Simulation summary

r²SCAN run on ZnAuF5 [P-1] finished: mean on site force constant (Zn) = 179 N/m, mean on site force constant (Au) = 558 N/m, mean on site force constant (F) = 143 N/m
r2SCAN+rVV10 run on orthorhombic CuYSrTe2Se [Cmcm] finished: mean on site force constant (Sr) = 53 N/m, mean on site force constant (Y) = 109 N/m, mean on site force constant (Cu) = 46 N/m, mean on site force constant (Te) = 92 N/m, mean on site force constant (Se) = 100 N/m
r²SCAN run on monoclinic Th2FeS5 [C2/c] finished: mean on site force constant (Fe) = 62 N/m, mean on site force constant (Th) = 154 N/m, mean on site force constant (S) = 109 N/m
r²SCAN run on tetragonal In2Ir4EuGe4 [I-42m] finished: mean on site force constant (Eu) = 69 N/m, mean on site force constant (Ir) = 228 N/m, mean on site force constant (In) = 124 N/m, mean on site force constant (Ge) = 184 N/m
r²SCAN run on rhombohedral Cr3AlZn2S8 [R-3m] finished: mean on site force constant (Zn) = 105 N/m, mean on site force constant (Al) = 143 N/m, mean on site force constant (Cr) = 204 N/m, mean on site force constant (S) = 160 N/m
r²SCAN run on hexagonal Nd3WO9B [P63] finished: mean on site force constant (Nd) = 214 N/m, mean on site force constant (W) = 668 N/m, mean on site force constant (B) = 633 N/m, mean on site force constant (O) = 248 N/m
r²SCAN run on orthorhombic MgSr3GeN4 [Pnna] finished: mean on site force constant (Sr) = 107 N/m, mean on site force constant (Mg) = 193 N/m, mean on site force constant (Ge) = 383 N/m, mean on site force constant (N) = 173 N/m
r²SCAN run on orthorhombic Sr3BCNCl2 [Pnma] finished: mean on site force constant (Sr) = 94 N/m, mean on site force constant (B) = 482 N/m, mean on site force constant (C) = 276 N/m, mean on site force constant (N) = 297 N/m, mean on site force constant (Cl) = 50 N/m